Within r2SCAN meta-GGA, Y3Ga3Si2 [Cmcm] is found to have a per-atom electron population of the occupied Y(4d) states of 2.2, an yttrium 4d band centre (filled states only, Fermi level at zero) of -2.28 eV, a per-atom electron population of the occupied Ga(4s) states of 1.0, a gallium 4s band centre (filled states only, Fermi level at zero) of -7.41 eV, a per-atom electron population of the occupied Ga(4p) states of 2.3 and a gallium 4p band centre (filled states only, Fermi level at zero) of -3.34 eV.

tetragonal CuGaI4 [I-4, #82] was studied in r²SCAN+rVV10 (remark: without LO-TO splitting), where its highest-frequency Γ mode without LO–TO splitting equals 213 1/cm.

Within AFQMC on cohesion (against r²SCAN), tetragonal AgCd2AlTe4 [I-42m, #121] is found to have a ΔE_coh (AFQMC − DFT) of 0.06 eV per atom.

Within r2SCAN meta-GGA, trigonal YScCu2Si2 [P-3m1, #164] is found to have an absorption cross section per unit volume of a small sphere in water from 400 to 700 nm of 21 μm²/μm³ and an absorption cross section per unit volume of a small sphere in water from 700 to 1350 nm of 4.9 μm²/μm³.

Within r2SCAN meta-GGA, La2MnH6 [Fm-3m] is found to have a density ρ of 5.65 g/cm³, a decomposition energy ΔE_d (compound minus competing phases) of 76 meV per atom, a cohesive energy E_c of 3.32 eV per atom and a density of states at the Fermi level of 0.29 per eV per atom.

orthorhombic Sr6Bi3O [Cmc21, #36] was studied in r²SCAN+rVV10, where its second-order elastic constant C44 equals 11.5 GPa, its second-order elastic constant C55 equals 10.5 GPa and its second-order elastic constant C66 equals 7.7 GPa.

Within r2SCAN meta-GGA, orthorhombic Sc2InAl5 [Amm2, #38] is found to have a real dielectric function ε_1(633 nm) of -2.3 and a dielectric loss factor ε″ at 633 nm wavelength of 29.

Within HSE06 hybrid DFT, Na_Sn in alpha-SnO [P4/nmm, #129] is found to have a net magnetic moment of the defect with charge -1 of 0 μ_B.

Within HSE06 hybrid DFT, monoclinic Ce5Cr2S12 [C2/m, #12] is found to have a theoretical E_g (direct) of 0.46 eV.

triclinic C9H6FeO8 [P-1, #2] was studied in r²SCAN+rVV10, where its electric field gradient V_zz at Fe equals 2.69 ×10²¹ V/m² and its asymmetry parameter of the electric field gradient at Fe equals 0.36.

ZrMn2Al10 [Cmcm] was studied in r2SCAN meta-GGA, where its Mn–Al nearest-neighbor distance equals 2.52 Å, its shortest Al–Al distance equals 2.59 Å and its Zr–Al nearest-neighbor distance equals 3.03 Å.

Within PET-MAD-S 1.6 (machine-learned potential), Pb5SnTe6 [C2/m] (+0.75% biaxial strain in the (100) plane) is found to have a mean atomic volume of 34.9 Å³ per atom.